Pr₄O₃I₄ [No. 25] by DFT-HSE06 (remark: 4f levels left out) -> calculated smallest valence-to-conduction band separation at the same k-point 1.65 eV, calculated energy gap including spin-orbit interaction 1.25 eV
Ti3BeB5 [R32] by DFT-PBEsol -> resistivity of a square wire of width 8 nm at 300 K 19.6 micro-ohm cm
Ca₃TeO₆ [No. 148] by DFT-r2SCAN -> Ca RMS displacement per axis at 298 K 0.075 Å, Te RMS displacement per axis at 298 K 0.058 Å, O RMS displacement per axis at 298 K 0.082 Å
Y₆Ir₅Pd [No. 71] by DFT-r2SCAN -> DOS at the Fermi level 0.36 per eV per atom
CaLa₂CoO₆ [No. 14] by r2SCAN+U -> ⟨q_Bader⟩(Ca) 1.52 e, ⟨q_Bader⟩(La) 2.14 e, ⟨q_Bader⟩(Co) 1.70 e, ⟨q_Bader⟩(O) -1.25 e
NiAuBi₄ [No. 15] by r2SCAN+rVV10 -> ρ × λ (worst axis) 21.6 ×10⁻¹⁶ Ω m²
Ba₂ZrMoO₆ [No. 139] by r2SCAN+U -> electron density-of-states effective mass 1.6 mₑ, NC (300 K) 5.2e+19 cm⁻³, energy difference from the first conduction band to the next with the same spin 0.82 eV, effective hole mass 4.6 mₑ, valence band DOS mass 9.4 mₑ, effective valence band density of states (300 K) 7.3e+20 cm⁻³
SrRhPdSn₂ [No. 129] by DFT-r2SCAN -> reflectivity at 450 nm 50 %, reflectivity at 550 nm 60 %, reflectivity at 633 nm 64 %, reflectivity at 650 nm 64 %